Computed values

Formula  Space group  Functional  Result
Nb$_{5}$Mo$_{4}$Co  P4/mmm  DFT-r2SCAN  cell volume V 163.1 Å³; number of atoms in the cell 10
SrPb2TeO6  Fm-3m  MACE-MPA-0 (machine-learned potential)  cell volume V (Z = 4) 640.2 Å³; volume per atom 16.00 Å³
HfTe$_{2}$S  P2$_{1}$/m  rVV10  cell volume V (Z = 2) 211.2 Å³; volume per atom 26.40 Å³
Ca2Cu9Zn3  C222  DFT-r2SCAN  cell volume V (28 atoms) 403.5 Å³; volume per atom 14.41 Å³
Dy2Fe11Co6B3  R-3m  DFT-PBE  cell volume V (hexagonal axes, 66 atoms) 808.5 Å³
Rb$_{2}$PbS$_{2}$  Ibam  DFT-HSE06  cell volume V 736.5 Å³; number of formula units Z 4
RhNbO$_{4}$  P2/c  DFT-HSE06  cell volume V (Z = 2) 130.6 Å³; volume per atom 10.88 Å³
Cd$_{4}$As$_{2}$I$_{3}$  Pa$\bar{3}$  LAK  cell volume V (72 atoms) 2430 Å³
ScInGa2O6  R3  DFT-PBEsol  cell volume V (hexagonal axes, 30 atoms) 325.4 Å³
α-quartz SiO$_{2}$  -  DFT-PBE  cell volume V 120.9 Å³; number of formula units Z 3
Ta$_{2}$Sb  P6$_{3}$/mmc  DFT-PBE  cell volume V (6 atoms) 115.7 Å³
Fe$_{3}$Pd$_{2}$Ni$_{2}$  P$\bar{1}$  EAM (force field)  cell volume V 87.48 Å³; number of atoms in the cell 7; volume per atom 12.50 Å³
Ti$_{7}$W$_{8}$  P4$_{2}$/mnm  revTPSS  cell volume V 483.6 Å³; number of atoms in the cell 30
Ba2PdCrO6  P-3m1  DFT-r2SCAN  cell volume V (10 atoms) 141.7 Å³
W$_{4}$Ti$_{3}$  R3m  DFT-HSE06  cell volume V (hexagonal axes) 335.4 Å³; number of formula units Z 3; volume per atom 15.97 Å³
AlB$_{2}$P$_{3}$  P3m1  DFT-PBE  cell volume V 87.26 Å³; number of formula units Z 1
Ta$_{3}$Pd$_{2}$  I4/mmm  PET-MAD-S 1.6 (machine-learned potential)  cell volume V 167.3 Å³; number of formula units Z 2; volume per atom 16.73 Å³
NbMoCN  R3m  DFT-HSE06  cell volume V (hexagonal axes, Z = 3) 127.1 Å³
ordered Mg$_{0.5}$Zn$_{0.5}$Se$_{0.5}$S$_{0.5}$  Pna2$_{1}$  DFT-r2SCAN  cell volume V 364.2 Å³; number of atoms in the cell 16
ReB2-type MnB2  P63/mmc  DFT-PBEsol  cell volume V (6 atoms) 45.24 Å³; volume per atom 7.540 Å³
VAu5  P2/m  DFT-HSE06  cell volume V 104.6 Å³; number of formula units Z 1
Ag$_{3}$Pd$_{3}$AuSb  Pmmm  PET-OMAD-S (machine-learned potential)  cell volume V (8 atoms) 130.4 Å³; volume per atom 16.29 Å³
CdFe$_{2}$PaO$_{6}$  P1  r²SCAN+U  cell volume V (Z = 1) 124.1 Å³
LaPt3Si2  P6/mmm  DFT-r2SCAN  cell volume V (6 atoms) 106.7 Å³; volume per atom 17.78 Å³
LiRhIn$_{2}$  Fm$\bar{3}$m  DFT-PBEsol  cell volume V 265.3 Å³; number of formula units Z 4
TbN  Fm-3m  RPBE  cell volume V 123.8 Å³; number of atoms in the cell 8
CsGaSnTe4  P4/nbm  r²SCAN+rVV10  cell volume V 589.7 Å³; number of atoms in the cell 14
MgPt  P4/mmm  DFT (LDA)  cell volume V 29.78 Å³; number of atoms in the cell 2; volume per atom 14.89 Å³
Ca6MoO8  Fm-3m  DFT-r2SCAN  cell volume V 847.8 Å³; number of atoms in the cell 60
Ga$_{4}$SnSb$_{2}$Te  I$\bar{4}$2m  DFT-r2SCAN  cell volume V 470.1 Å³; number of formula units Z 2
Ag3Zn3Al2  C2/m  DFT-r2SCAN  cell volume V (16 atoms) 255.0 Å³
Cd5ZnSe3STe2  Cm  PET-MAD-S 1.6+D3(BJ) (machine-learned potential)  cell volume V (24 atoms) 687.6 Å³